| crystal | space group | method | heat capacity at constant pressure at 300 K by r2SCAN [J/(mol K)] |
|---|---|---|---|
| CuScTe2 | P3m1 | r2SCAN+rVV10, quasi-harmonic to first order, at constant pressure, with the electrons' part, if any | 97.6 |
| CaRh2O4 | Pnma | r2SCAN, quasi-harmonic to first order, at constant pressure, with the electrons' part, if any | 133.0 |
| YCoC | P4/mmm | r2SCAN, quasi-harmonic to first order, at constant pressure, with the electrons' part, if any | 61.5 |
| AlRhO3 | C2/m | r2SCAN, quasi-harmonic to first order, at constant pressure, with the electrons' part, if any | 85.0 |